Calculations on Tl<sub>3</sub>Y<sub>2</sub>PuTe<sub>6</sub> (space group C2/m) with r2SCAN+rVV10 yield a magnetic moment of 0.00 μB/formula unit.
Calculations on GeSi2As3 (space group C2/m) with optB86b-vdW yield a magnetic moment of 0.00 μB per formula unit.
Calculations on Ba<sub>16</sub>Hf<sub>7</sub>GeO<sub>32</sub> (space group P4/mmm) with r2SCAN yield a net moment of 0.00 μB/formula unit.
Calculations on spinel MnIn<sub>2</sub>O<sub>4</sub> with PBE yield a magnetic moment per formula unit of 0.00 μB.
With r2SCAN, we obtain for Ti<sub>3</sub>P (space group Pm-3n) a magnetic moment of 0.00 μB per formula unit.
With HSE06, we obtain for Cs<sub>2</sub>Cu<sub>2</sub>ThS<sub>4</sub> (space group C2/m) a magnetic moment of 0.00 μB/formula unit.
Calculations on Y<sub>4</sub>CoCu<sub>3</sub> (space group Pmm2) with r2SCAN (remark: the magnetic order is undecided) yield a magnetic moment per formula unit of 0.6 μB.
With PBEsol, we obtain for Mg<sub>2</sub>Mn<sub>2</sub>S<sub>3</sub>Se (space group Cm) a magnetic moment per formula unit of 0.00 μB.
With r2SCAN, we obtain for BaAu5 (space group P6/mmm) a total spin moment of 0.00 μB/formula unit.
Calculations on Mn<sub>2</sub>InSbO<sub>6</sub> (space group R3) with LDA (remark: not the ground state) yield a total spin moment per formula unit of 9.95 μB.
Calculations on KFeNiF<sub>5</sub> (space group Imma) with r2SCAN (remark: another spin order may be lower) yield a net moment per formula unit of 2.9 μB.
Calculations on VCo<sub>2</sub>Pt (space group Pmmn) with r2SCAN (remark: the magnetic order is undecided) yield a net moment of 0.00 μB/formula unit.
With HSE06, we obtain for YInSe<sub>3</sub> (space group R3m) a magnetic moment of 0.00 μB/formula unit.
With N12, we obtain for Mn<sub>2</sub>IrRh<sub>2</sub>PtAl<sub>2</sub> (space group P-4m2) (remark: another spin order may be lower) a magnetic moment of 8.85 μB/formula unit.
Calculations on Sc<sub>3</sub>Ti (space group Imm2) with r2SCAN yield a net magnetic moment of 0.00 μB per formula unit.
Calculations on Fe3Ir3AsP2 (space group Pm) with LDA (remark: another spin order may be lower) yield a total magnetic moment per formula unit of 6.11 μB.